DFT results

DFT-r2SCAN gives orthorhombic Cd₂ZnSe₃ (Cmc2₁) a magnetic moment of 0.00 μB/formula unit.